DFT results

Task: estimate the r2SCAN result for LaScZn4 (P6/mmm).
Answer: electrons per atom (filled shells, La 5d) 2.6, band centre from the Fermi level (filled shells, La 5d) -1.58 eV, electrons per atom (filled shells, La 4f) 0.1, band centre from the Fermi level (filled shells, La 4f) -1.12 eV, electrons per atom (filled shells, Sc 3d) 2.2 and band centre from the Fermi level (filled shells, Sc 3d) -1.64 eV

Q: What does r2SCAN+U give for Ba₃Fe₂TiO₉ (P3̄m1)?
A: The electrons per atom (filled shells, Ba 5p) is 5.9, the band centre from the valence band top (filled shells, Ba 5p) is -10.44 eV, the electrons per atom (filled shells, Fe 3d) is 5.6, the band centre from the valence band top (filled shells, Fe 3d) is -5.71 eV, the electrons per atom (filled shells, Ti 3d) is 2.0 and the band centre from the valence band top (filled shells, Ti 3d) is -3.09 eV.

Task: estimate the r2SCAN result for Ni12Pt2Si7 (P-6).
Answer: electrons per atom (filled shells, Ni 3d) 8.9, band centre from the Fermi level (filled shells, Ni 3d) -2.25 eV, electrons per atom (filled shells, Pt 5d) 9.0, band centre from the Fermi level (filled shells, Pt 5d) -4.10 eV, electrons per atom (filled shells, Si 3p) 3.0 and band centre from the Fermi level (filled shells, Si 3p) -5.04 eV

Q: What does r2SCAN+rVV10 give for NaGaP₂Se₆ (P3̄1c)?
A: The electrons per atom (filled shells, Ga 4s) is 1.1, the band centre from the valence band top (filled shells, Ga 4s) is -6.40 eV, the electrons per atom (filled shells, Ga 4p) is 1.8, the electrons per atom (filled shells, P 3p) is 3.1, the electrons per atom (filled shells, Se 4p) is 4.4 and the band centre from the valence band top (filled shells, Se 4p) is -2.04 eV.

Q: What does r2SCAN give for Bi₃Ga₅O₁₂ (Ia3̄d)?
A: The electrons per atom (filled shells, Bi 6s) is 1.8, the band centre from the valence band top (filled shells, Bi 6s) is -8.12 eV, the electrons per atom (filled shells, Bi 6p) is 1.2, the band centre from the valence band top (filled shells, Bi 6p) is -3.89 eV, the electrons per atom (filled shells, Ga 4s) is 0.5 and the band centre from the valence band top (filled shells, Ga 4s) is -6.14 eV.

Task: estimate the r2SCAN+rVV10 result for C₁₃H₁₀N₂O₄ (P1̄).
Answer: electrons per atom (filled shells, C 2p) 2.8, band centre from the valence band top (filled shells, C 2p) -4.29 eV, electrons per atom (filled shells, H 1s) 0.7, band centre from the valence band top (filled shells, H 1s) -5.14 eV, electrons per atom (filled shells, O 2p) 4.4 and band centre from the valence band top (filled shells, O 2p) -3.28 eV

Q: What does r2SCAN give for ScPd₂In₂ (P3̄m1)?
A: The electrons per atom (filled shells, Sc 3d) is 1.7, the band centre from the Fermi level (filled shells, Sc 3d) is -2.41 eV, the electrons per atom (filled shells, Pd 4d) is 9.3, the band centre from the Fermi level (filled shells, Pd 4d) is -3.50 eV, the electrons per atom (filled shells, In 5s) is 1.1 and the band centre from the Fermi level (filled shells, In 5s) is -5.98 eV.

Task: estimate the r2SCAN+rVV10 result for Na3Mn2CrTe6 (C2/m).
Answer: electrons per atom (filled shells, Te 5p) 4.8 and band centre from the Fermi level (filled shells, Te 5p) -2.61 eV

Q: What does r2SCAN+rVV10 give for KIrH₂Cl₈ (P1̄)?
A: The electrons per atom (filled shells, Cl 3p) is 5.3 and the band centre from the valence band top (filled shells, Cl 3p) is -2.26 eV.

Q: What does r2SCAN give for VFeSb (F-43m)?
A: The electrons per atom (filled shells, V 3d) is 3.9, the band centre from the Fermi level (filled shells, V 3d) is -2.02 eV, the electrons per atom (filled shells, Fe 3d) is 7.0, the band centre from the Fermi level (filled shells, Fe 3d) is -2.30 eV, the electrons per atom (filled shells, Sb 5s) is 1.5 and the band centre from the Fermi level (filled shells, Sb 5s) is -10.51 eV.

Task: estimate the r2SCAN+rVV10 result for Zr₆CI₁₂ (R3̄).
Answer: electrons per atom (filled shells, Zr 4d) 3.0, band centre from the valence band top (filled shells, Zr 4d) -3.31 eV, electrons per atom (filled shells, C 2p) 3.2, band centre from the valence band top (filled shells, C 2p) -4.44 eV, electrons per atom (filled shells, I 5p) 5.2 and band centre from the valence band top (filled shells, I 5p) -3.95 eV

Task: estimate the r2SCAN result for Ca₂MgAg₃ (P6₃/mmc).
Answer: electrons per atom (filled shells, Ag 4d) 9.9 and band centre from the Fermi level (filled shells, Ag 4d) -4.99 eV

Task: estimate the r2SCAN result for NaTi₂SbO₆ (P4mm).
Answer: electrons per atom (filled shells, O 2p) 4.9 and band centre from the valence band top (filled shells, O 2p) -3.24 eV

Task: estimate the r2SCAN result for LiMgIrCl6 (P-31c).
Answer: electrons per atom (filled shells, Ir 5d) 7.4, band centre from the valence band top (filled shells, Ir 5d) -2.20 eV, electrons per atom (filled shells, Cl 3p) 5.5 and band centre from the valence band top (filled shells, Cl 3p) -3.25 eV

Task: estimate the r2SCAN result for Pt₄GeSi (P4/mmm).
Answer: electrons per atom (filled shells, Pt 5d) 9.0, band centre from the Fermi level (filled shells, Pt 5d) -4.06 eV, electrons per atom (filled shells, Ge 4s) 1.4, band centre from the Fermi level (filled shells, Ge 4s) -10.16 eV, electrons per atom (filled shells, Ge 4p) 2.8 and band centre from the Fermi level (filled shells, Ge 4p) -5.21 eV

Q: What does r2SCAN give for NaNbSeS (P6₃mc)?
A: The electrons per atom (filled shells, Nb 4d) is 4.2, the band centre from the valence band top (filled shells, Nb 4d) is -3.14 eV, the electrons per atom (filled shells, Se 4p) is 4.6, the band centre from the valence band top (filled shells, Se 4p) is -4.07 eV, the electrons per atom (filled shells, S 3p) is 4.7 and the band centre from the valence band top (filled shells, S 3p) is -4.41 eV.

Task: estimate the r2SCAN+U result for MnSeO₃ (Pnma).
Answer: electrons per atom (filled shells, Mn 3d) 5.2, band centre from the valence band top (filled shells, Mn 3d) -2.33 eV, electrons per atom (filled shells, Se 4p) 2.1, band centre from the valence band top (filled shells, Se 4p) -5.58 eV, electrons per atom (filled shells, O 2p) 5.0 and band centre from the valence band top (filled shells, O 2p) -3.67 eV

Q: What does r2SCAN give for Zn₃InGaO₆ (R3m)?
A: The electrons per atom (filled shells, Zn 3d) is 9.9, the band centre from the valence band top (filled shells, Zn 3d) is -4.34 eV, the electrons per atom (filled shells, In 5s) is 0.5, the band centre from the valence band top (filled shells, In 5s) is -4.93 eV, the electrons per atom (filled shells, In 5p) is 0.7 and the band centre from the valence band top (filled shells, In 5p) is -3.32 eV.

Task: estimate the r2SCAN result for Ag₇S₂ClF₂ (Imm2).
Answer: electrons per atom (filled shells, Ag 4d) 9.8, band centre from the valence band top (filled shells, Ag 4d) -3.09 eV, electrons per atom (filled shells, S 3p) 4.9, band centre from the valence band top (filled shells, S 3p) -3.36 eV, electrons per atom (filled shells, Cl 3p) 5.7 and band centre from the valence band top (filled shells, Cl 3p) -2.71 eV

Task: estimate the r2SCAN result for Y₂NiSb (Amm2).
Answer: electrons per atom (filled shells, Y 4d) 2.1, band centre from the Fermi level (filled shells, Y 4d) -2.11 eV, electrons per atom (filled shells, Ni 3d) 8.9, band centre from the Fermi level (filled shells, Ni 3d) -1.67 eV, electrons per atom (filled shells, Sb 5s) 1.5 and band centre from the Fermi level (filled shells, Sb 5s) -10.12 eV

Q: What does r2SCAN give for La4Rh8P9 (Cmcm)?
A: The electrons per atom (filled shells, La 5d) is 2.2, the band centre from the Fermi level (filled shells, La 5d) is -3.32 eV, the electrons per atom (filled shells, La 4f) is 0.2, the band centre from the Fermi level (filled shells, La 4f) is -2.14 eV, the electrons per atom (filled shells, Rh 4d) is 8.3 and the band centre from the Fermi level (filled shells, Rh 4d) is -3.32 eV.

Task: estimate the r2SCAN+rVV10 result for C₁₇H₁₁LaO₁₁ (P1̄).
Answer: electrons per atom (filled shells, La 5d) 1.1, band centre from the valence band top (filled shells, La 5d) -4.09 eV, electrons per atom (filled shells, La 4f) 0.2, band centre from the valence band top (filled shells, La 4f) -2.71 eV, electrons per atom (filled shells, H 1s) 0.6 and band centre from the valence band top (filled shells, H 1s) -5.99 eV

Q: What does r2SCAN give for NaAcTi₂O₆ (Imm2)?
A: The electrons per atom (filled shells, O 2p) is 4.9 and the band centre from the valence band top (filled shells, O 2p) is -2.22 eV.

Task: estimate the r2SCAN+rVV10 result for Cs₂(SH)Cl (P4/nmm).
Answer: electrons per atom (filled shells, Cl 3p) 5.8 and band centre from the valence band top (filled shells, Cl 3p) -1.56 eV